First-principles data

| crystal | space group | method | volume of the conventional unit cell (Z = 2) [Å³] | volume per atom [Å³] |
|---|---|---|---|---|
| orthorhombic NiAl | Pmmn, #59 | OFR2 | 48.54 | 12.14 |